Computed values

Task: estimate the PBEsol+D3 result for ordered NaBa$_{0.5}$Sr$_{0.5}$Bi in P$\bar{4}$m2, no. 115.
Answer: wavenumber of the lowest-lying optical phonon at the Brillouin zone centre (negative if imaginary) 43.22 cm-1

Q: What does r2SCAN+SOC give for NbIrSr$_{2}$O$_{6}$ in C2/m, no. 12 (remark: The undoped crystal's own electrons and holes change the coefficient by 10 μV/K or more up to 10¹⁸ per cm³ at 900 K, and the second set's often at heavier doping and lower temperature too. Those values hang on the gap, and on giving electrons and holes the same relaxation time. r2SCAN usually makes a gap too narrow. HSE06 gives these bands a gap of 2.55 eV)?
A: The largest principal value of the undoped σ/τ tensor at 900 K is 0.0058 ×10¹⁸ per Ω m s, the electrical conductivity divided by relaxation time (undoped, second-best conducting axis, 900 K) is 0.0029 ×10¹⁸ per Ω m s and the lowest principal conductivity over scattering time at 900 K without doping is 0.0028 ×10¹⁸ per Ω m s.

Task: estimate the r2SCAN meta-GGA result for AlAu$_{4}$Ca$_{2}$Si$_{3}$ in P$\bar{4}$m2, no. 115.
Answer: volume per atom 19.0 Å³/atom

Q: What does HSE06 hybrid DFT give for interfacial selenium impurity on germanium lattice sites, NiGe(212) on Ge(001) (at a coverage of 1.55 × 10¹⁴ atoms cm⁻²) (remark: the contact is strongly strained; the reference site may not be converged; an idealized interface; the same calculation in r2SCAN failed its lab check)?
A: The energy change on moving the impurity from bulk germanium to the interface is -1.77 eV, the segregation energy E$_{seg}$ from the NiGe interior is -0.69 eV and the dopant energy difference (NiGe interior minus Ge interior) is -1.08 eV.

Q: What does r2SCAN, against HSE06's band edges give for In$_\text{i}$ in GaO in Imm2, no. 44?
A: The donor ionization energy is 0.16 eV and the distance of the deepest charge transition level from the closer band edge is 0.16 eV.

Task: estimate the r2SCAN with HSE06 band edges result for F$_\text{Se}$ in BeZnSe$_{2}$ in I$\bar{4}$2d, no. 122.
Answer: (+/-) level relative to the valence band maximum 1.99 eV and (+/-) level's depth below the conduction band minimum 1.62 eV

Q: What does r2SCAN+rVV10 give for C$_{16}$H$_{22}$N$_{2}$ in P$\bar{1}$, no. 2?
A: The energy separation between the two highest valence bands is 0.05 eV.

Task: estimate the r2SCAN meta-GGA result for In$_{2}$MgSc in P4/mmm, no. 123.
Answer: V$_{zz}$(Sc) -0.39 ×10²¹ V/m², electric field gradient asymmetry η at the scandium nucleus 0.00, absolute value of the nuclear quadrupole coupling constant of scandium 2.07 MHz, highest nuclear quadrupole resonance frequency of scandium 0.443 MHz, V$_{zz}$(Mg) 0.69 ×10²¹ V/m² and electric field gradient asymmetry η at the magnesium nucleus 0.00

Task: estimate the r2SCAN+SOC result for holes in ErBi2O4I in P4/mmm.
Answer: Seebeck coefficient S at T = 300 K and doping concentration 1e+18 cm⁻³ 612 μV/K, Seebeck coefficient S at T = 300 K and doping concentration 1e+19 cm⁻³ 414 μV/K, Seebeck coefficient S at T = 300 K and doping concentration 1e+20 cm⁻³ 216 μV/K and Seebeck coefficient S at T = 300 K and doping concentration 1e+21 cm⁻³ 53 μV/K

Task: estimate the r2SCAN meta-GGA result for PbHfSi$_{2}$O$_{8}$ in I$\bar{4}$m2, no. 119.
Answer: wavenumber of the lowest-lying optical phonon at the Brillouin zone centre (negative if imaginary) 132.0 cm-1, orientation-averaged phonon thermal conductivity at 300 K 12.25 W/mK, in-plane (⊥ c) lattice thermal conductivity at 300 K 11.82 W/mK, κ$_{L}$ along the c axis at 300 K 13.12 W/mK and direction-averaged lattice contribution to the thermal conductivity at 300 K with every element isotopically pure 12.30 W/mK

Q: What does r2SCAN meta-GGA give for SnNa$_{4}$Si$_{2}$Se$_{6}$ in C2, no. 5?
A: The V$_{zz}$(Sn) is -0.55 ×10²¹ V/m², the electric field gradient asymmetry η at the tin nucleus is 0.53, the V$_{zz}$(Si) is -3.23 ×10²¹ V/m² and the electric field gradient asymmetry η at the silicon nucleus is 0.07.

Q: What does r2SCAN meta-GGA give for Y2GaAl2 in C2/m?
A: The second-order elastic constant C$_{46}$ is -2.0 GPa.